Computed values

At the HSE06 level, ZnPt2O5 (Pmn21) shows a net magnetic moment μ of 0.00 Bohr magnetons per atom.
At the r²SCAN level, Pt$_2$FeAl (#59) shows a net magnetic moment μ of 0.00 Bohr magnetons per atom.
According to r²SCAN, FeRh$_4$ (#12) has a net magnetic moment μ of 0.00 Bohr magnetons per atom.
According to vdW-DF2, kamiokite (Fe$_2$Mo$_3$O$_8$) has a net magnetic moment μ of 0.02 Bohr magnetons per atom.
According to r²SCAN, HfTi2Ga (Cmcm) has a net magnetic moment μ of 0.00 Bohr magnetons per atom.
According to r2SCAN+U+rVV10, Ti$_2$I$_3$Br$_3$ (#6) has a net magnetic moment μ of 0.00 Bohr magnetons per atom.
According to vdW-DF3-opt2, AuS$_2$Br (#20) has a net magnetic moment μ of 0.00 Bohr magnetons per atom.
At the r2SCAN+rVV10 level, Ni$_2$SbAs (#187) shows a net magnetic moment μ of 0.00 Bohr magnetons per atom.
At the r2SCAN+rVV10 level, Mg5Te4S (I-4m2) shows a net magnetic moment μ of 0.00 Bohr magnetons per atom.
At the r²SCAN level, NaCeBe$_2$H$_8$ (#148) shows a net magnetic moment μ of 0.08 Bohr magnetons per atom.
At the r²SCAN level, Zr$_4$V$_4$Ni$_3$Ru (#38) shows a net magnetic moment μ of 0.26 Bohr magnetons per atom.
According to r²SCAN, AgTiWO$_6$ (#15) has a net magnetic moment μ of 0.00 Bohr magnetons per atom.
According to r2SCAN+U, Na$_3$FeB$_4$O$_9$ (#11) has a net magnetic moment μ of 0.00 Bohr magnetons per atom.
According to HSE06, LaMn$_2$Sb$_2$ (#164) has a net magnetic moment μ of 0.00 Bohr magnetons per atom.
At the r²SCAN level, Co$_4$Rh (#87) (8 GPa) shows a net magnetic moment μ of 1.68 Bohr magnetons per atom.
According to LDA, NbWCr$_2$ (#225) (same cell size and shape as VWCr$_2$) has a net magnetic moment μ of 0.00 Bohr magnetons per atom.
At the r²SCAN level, Fe$_3$Pd$_3$Mn$_2$ (#47) ((001) biaxial strain, ε = -1.6%) (remark: not the ground state) shows a net magnetic moment μ of 2.27 Bohr magnetons per atom.
At the r²SCAN level, Y$_6$Ga$_2$Al (#71) shows a net magnetic moment μ of 0.00 Bohr magnetons per atom.
At the r²SCAN level, KAg$_2$F$_6$ (#83) shows a net magnetic moment μ of 0.00 Bohr magnetons per atom.
According to LDA, PuPb (#65) has a net magnetic moment μ of 2.90 Bohr magnetons per atom.
According to r2SCAN+rVV10, SnReMoS6 (P3m1) has a net magnetic moment μ of 0.09 Bohr magnetons per atom.
According to r2SCAN+U, CsFeOsO6 (P312) has a net magnetic moment μ of 0.00 Bohr magnetons per atom.
According to r²SCAN, Rb$_2$MnF$_5$Br (#107) has a net magnetic moment μ of 0.33 Bohr magnetons per atom.
According to r²SCAN, La2Rh2Sn (C2/c) has a net magnetic moment μ of 0.00 Bohr magnetons per atom.